DFT (r2SCAN) run on Ti₂InC in R3̄m, #166 finished: N(EF) = 0.32 per eV per atom
DFT (r2SCAN) run on Sr2Pt3AlSi4 in P-4m2 finished: stiffness matrix element C11 = 190 GPa, stiffness matrix element C12 = 63.3 GPa, stiffness matrix element C13 = 91.9 GPa, stiffness matrix element C33 = 189 GPa, stiffness matrix element C44 = 58.3 GPa, stiffness matrix element C66 = 33.9 GPa
DFT (r2SCAN) run on Co₃RuAl₄ in P4/mmm, #123 finished: modulus of rigidity = 130 GPa, elastic modulus = 315 GPa, Poisson's ratio (μ) = 0.21, theoretical density = 6.72 g cm⁻³, bulk modulus = 182 GPa, A^U = 0.14
r2SCAN+rVV10 run on La₇BiBr₁₂ in R3̄m, #166 finished: formation energy from the elements = -1.93 eV/atom
r2SCAN+rVV10 run on CuGaTe₂(110)/cubic CdS(110) finished: work of separation (WoS) = 1.05 J m-2, shortest nearest-neighbour distance across the interface = 2.25 Å, interface dipole Δ = -0.111 eV
DFT (PBEsol) run on BaSr₂Sc₄O₉ in R3̄m, #166 finished: θD from elastic constants = 490.4 K
r2SCAN+U+rVV10 run on Co₅MnO₁₂ in C2/m, #12 finished: energy above the convex hull = 183 meV atom⁻¹, theoretical density = 5.02 g cm⁻³
PET-MAD-S 1.6 (machine-learned potential) run on Sr5Ga5Si in P-6m2 finished: lowest optical phonon frequency at Γ (imaginary shown as negative) = 66.56 cm-1
PET-OMat-S (machine-learned potential) run on InGaAl2N4 in I-42m, -2.4% biaxial strain in the (001) plane finished: lowest optical phonon frequency at Γ (imaginary shown as negative) = 174.6 cm-1
DFT (r2SCAN) run on Ca₃Pt₃Tl₂Pb in Amm2, #38 finished: bare Drude plasma energy = 3.79 eV, minimum Drude plasma frequency over polarization directions = 3.67 eV, lowest plasmon frequency = 10.81 eV, LSPR quality factor −ε′/ε″ (λ = 633 nm) = 0.33, solar absorptivity of the opaque material = 40 %, fraction of daylight transmitted by a 10-nm-thick film = 28 %
r2SCAN+rVV10 run on K2GeSe4 in P21/c finished: formation energy from the elements = -0.88 eV/atom
DFT (r2SCAN) run on (100)-oriented Sr₃AlO₄F surface in I4/mcm, #140, outermost layer Sr, subsurface 2 O finished: surface energy = 1.10 J m-2
DFT (r2SCAN) run on BaAg₂As₂ in I4/mmm, #139 finished: wavelength of the dip in reflectivity = 440 nm, reflectance at the dip minimum = 38 %
r2SCAN+U run on AgNi₂O₄ in R3̄m, #166 finished: Ag 4d partial density of states at the Fermi level per eV per Ag atom = 0.47, Ni 3d partial density of states at the Fermi level per eV per Ni atom = 0.28, O 2p partial density of states at the Fermi level per eV per O atom = 0.45
r2SCAN+rVV10 run on La5RuTe2 in Pbam, (110) surface, ending in Te over 2 La finished: work function Φ = 2.94 eV
DFT (r2SCAN) run on kesterite Ag₂ZnGeSe₄ finished: stiffness matrix element C16 = -0.3 GPa
r2SCAN+rVV10 run on C18H22N2O4 in P-1 finished: hole effective mass at 17 degrees from the direction perpendicular to the bc plane = 14 m_0, hole effective mass at 16° from [111̄] = 21 m_0
r2SCAN+U and HSE06 run on CrZrTaO₆ in P4₂nm, #102 (remark: signs depend on the cell's orientation) finished: piezoelectric coefficient e15 = -0.33 C/m², piezoelectric coefficient e31 = -0.41 C/m², piezoelectric coefficient e33 = -0.22 C/m²
r2SCAN+D4 run on dry ice (CO₂), at 2 GPa finished: calculated bandgap energy = 7.66 eV
r2SCAN+U run on CaCu₃Sn₄O₁₂ in Im3̄, #204 finished: incompressibility = 202 GPa
hybrid DFT (HSE06) run on C₂₈H₃₂O₄S₂ in P1̄, #2 finished: calculated minimum direct energy gap = 1.90 eV, bandgap calculated with spin–orbit coupling (SOC) = 1.83 eV
DFT (r2SCAN) run on LaAgOTe in P4/nmm, #129 finished: root-mean-square displacement of tellurium along the c axis at 298 K = 0.098 Å, rms thermal displacement of Te atoms normal to the c axis at 298 K = 0.101 Å
r2SCAN with HSE06 band edges run on Zr₃SiO₈ in I4̄2m, #121, point defect Er_Zr, site 2a at 0 0 0 (remark: 4f levels left out) finished: acceptor level (0/−) above Ev = 0.72 eV, acceptor level (0/−) below Ec = 4.93 eV
DFT (r2SCAN) run on TiNiRhPd in Pmmm, #47 finished: wavelength of the dip in reflectivity = 400 nm, reflectance at the dip minimum = 65 %
hybrid DFT (HSE06) run on Cd₅HgSe₆ in P31m, #157 finished: calculated bandgap energy = 1.27 eV
DFT (r2SCAN) run on Sr₂Zn₄AlInSi₂ in C2, #5 finished: calculated bandgap energy = 0.00 eV
DFT (r2SCAN) run on SnV16S24 in P-1 finished: largest site-resolved magnetic moment = 1.86 Bohr magnetons, saturation magnetization = 0.00 T
r2SCAN+rVV10 with HSE06 band edges run on AgIn₂PSe₂ in I4̄m2, #119, point defect Hᵢ, in the growth that favours it most finished: defect formation energy of the +1 charge state for EF at the valence band edge = 0.79 eV, defect formation energy of the 0 charge state for EF at the valence band edge = 1.64 eV, defect formation energy of the -1 charge state for EF at the valence band edge = 2.81 eV
DFT (r2SCAN) run on Hf6NiRh5 in Immm finished: R(450 nm) = 33 %, R(550 nm) = 40 %, R(633 nm) = 53 %, R(650 nm) = 56 %
DFT (r2SCAN) run on Mg₅Ag in P6̄2m, #189 finished: interstitial electron count per f.u. = 2.33
DFT (r2SCAN) run on Ti4Ni3Zn2 in C2/m finished: average Bader volume per Ti atom = 11.0 Å³, average Bader volume per Ni atom = 15.9 Å³, average Bader volume per Zn atom = 15.6 Å³
r2SCAN+U run on (001)-oriented Ag₂Co₃(P₂O₇)₂ surface in P1̄, #2, outermost layer O, subsurface Ag finished: shift of the outer O atoms toward the vacuum, relative to the slab midplane = -0.11 Å